Au2 Ca1 (P6/mmm) by DFT-PBEsol → E_f -0.66 eV atom⁻¹
C5 Ti4 W1 (I4/m) by SCAN (remark: doubtful: it includes the strain energy of another functional's geometry) → E_f -0.85 eV atom⁻¹